Computed values

Task: estimate the r²SCAN result for N on O's site next to a vacancy of Ga in InGaZnO4 [P2/m] (an ordered alloy) (remark: the host may rearrange around N_O–v_Ga(+4); N_O–v_Ga(+4) may not be converged).
Answer: metastable (4+/3+) transition level above the valence band 0.50 eV

Q: What does HSE06 give for the S_O-Vac_Zn associate in wurtzite ZnO (remark: S_O–v_Zn can rearrange into a lower defect)?
A: The metastable (2+/+) double donor level above the valence band is 0.32 eV, the metastable (2+/+) double donor level below the conduction band is 2.21 eV, the metastable (0/−) acceptor level above the valence band is 1.88 eV, the metastable (0/−) acceptor level below the conduction band is 0.65 eV, the metastable (−/2−) double acceptor level above the valence band is 1.48 eV and the metastable (−/2−) double acceptor level below the conduction band is 1.05 eV.

Q: What does r²SCAN give for the Ti_Hf-H_i associate in HfO2 [Pca21] (remark: some electrons of Ti_Hf–H_i(-6) may be the host's own; Ti_Hf–H_i(-6) may not be converged)?
A: The metastable (5−/6−) transition level above the valence band is 4.92 eV.

Q: What does PBE0 give for the C_Al-H_i associate in α-Al2O3?
A: The metastable (0/−) acceptor level above the valence band is 6.07 eV.

Q: What does r²SCAN give for N_O in hafnon (HfSiO4)?
A: The metastable (4+/3+) transition level above the valence band is 0.28 eV and the metastable (3+/2+) triple donor level above the valence band is -0.26 eV.